Simulation summary

Calculations on AuAsS [No. 4] (non-spin-polarized) with HSE06+D3 yield a ΔEf of 0.03 eV per atom.
Calculations on electrons in 2H-CuAlO2 [P63/mmc] with r2SCAN + spin-orbit coupling yield a thermopower S with 1e+18 carriers/cm³ at 300 K of -475 μV/K, a thermopower S with 1e+19 carriers/cm³ at 300 K of -280 μV/K and a thermopower S with 1e+20 carriers/cm³ at 300 K of -107 μV/K.
With r2SCAN, we obtain for Ca3Ag2Ge3 [No. 63] a reflectance at a wavelength of 450 nm of 51 %, a reflectance at a wavelength of 550 nm of 46 %, a reflectance at a wavelength of 633 nm of 46 % and a reflectance at a wavelength of 650 nm of 45 %.
With r2SCAN, we obtain for the (1 1 1) surface of SnS2 (tin disulfide) [No. 227] (terminated by a half layer of Sn, with 4 S beneath) an outward relaxation of surface Sn atoms relative to the slab center of 0.04 Å.